Calculated properties

MgCoPtIn [P4/mmm, #123], 1/1 SL
functional: DFT-r2SCAN
atomic volume: 15.3 Å³ per atom